Simulation summary

orthorhombic Ti₂Cu₃Ag₃ (space group Pmm2, no. 25), +2.4% biaxial strain in the (001) plane
functional: r²SCAN
average DOS within approximately ±0.2 eV of the Fermi level: 0.687 states/eV per atom
E(ε) − E(0): 10.35 meV atom⁻¹
mean in-plane stress (negative in compression): 4.632 GPa

orthorhombic Pt₃Ga₂GeSi₃ (space group Pcca, no. 54)
functional: r²SCAN
formation energy from the elements: -0.5 eV per atom

tetragonal Mg₄Ni₃In₈ (space group P4̄m2, no. 115)
functional: r²SCAN
per-atom electron population of the occupied Ni(3d) states: 9.0
barycentre of the filled part of the Ni 3d band referenced to the Fermi energy: -1.77 eV
per-atom electron population of the occupied In(5s) states: 1.4
barycentre of the filled part of the In 5s band referenced to the Fermi energy: -5.39 eV
per-atom electron population of the occupied In(5p) states: 2.3
barycentre of the filled part of the In 5p band referenced to the Fermi energy: -3.25 eV

monoclinic Na₂CaPbO₄ (space group P2/m, no. 10)
functional: r²SCAN
mean net atomic charge of Na from Bader analysis: 0.87 e
mean net atomic charge of Ca from Bader analysis: 1.55 e
mean net atomic charge of Pb from Bader analysis: 1.97 e
mean net atomic charge of O from Bader analysis: -1.31 e

rhombohedral SrAu₂Zn (space group R3̄m, no. 166)
functional: r²SCAN
imaginary dielectric function ε2 (interband only) at 3 eV: 4.0
imaginary dielectric function ε2 (interband only) at 5 eV: 4.6

monoclinic LiVMoO₄Cl (space group P2₁/m, no. 11)
functional: r2SCAN+U
hole effective mass along [010]: 7.6 m0
hole eff. mass (4° from [101]): 35 m0

orthorhombic Mn₅Co (space group Cmmm, no. 65)
functional: r²SCAN
volume: 14 Å^3/atom

tetragonal Zr₃RuZn₂ (space group I4/mmm, no. 139), I4/mmm order with 67% unlike pairs
functional: r2SCAN+SOC
calculated energy band gap: 0.0 eV

tetragonal Co₂PdSi₂ (space group P4/mbm, no. 127)
functional: r²SCAN
volume: 12 Å^3/atom

monoclinic Bi₃(Se₂O₅)(SeO₃)₃F (space group P2₁, no. 4)
functional: r²SCAN
distance between the nearest selenium and oxygen atoms: 1.66 angstrom
distance between the nearest bismuth and fluorine atoms: 2.14 angstrom
distance between the nearest bismuth and oxygen atoms: 2.26 angstrom

hexagonal Hf₆MnTe₂ (space group P6̄2m, no. 189)
functional: r²SCAN
DOS at EF with SOC: 0.51 per eV per atom

Tl2Hg3S4 (space group C2/c), on the r2SCAN+rVV10 structure
functional: CAM-B3LYP
calculated smallest valence-to-conduction band separation at the same k-point: 4.94 eV

Sc4AuSnO (space group Cmcm)
functional: r²SCAN
interband ε2 averaged over 800–2500 nm: 31

monoclinic HfV₂SnS₈ (space group P2/m, no. 10)
functional: rVV10
crystallographic density Dx: 4.396 g/cm³
average nearest-neighbor distance ⟨dNN⟩: 2.447 angstrom
a: 6.227 angstrom
length of lattice vector b: 3.508 angstrom
unit cell dimension c: 11.34 angstrom
lattice parameter β (conventional cell): 90.32 °

orthorhombic TbTe₃ (space group Cmcm, no. 63)
functional: r2SCAN+rVV10
reflectance at a wavelength of 450 nm: 29 %
reflectance at a wavelength of 550 nm: 45 %
reflectance at a wavelength of 633 nm: 64 %
reflectance at a wavelength of 650 nm: 65 %

thortveitite-type Cd₂V₂O₇
functional: r²SCAN
average electron effective mass: 1.80 m0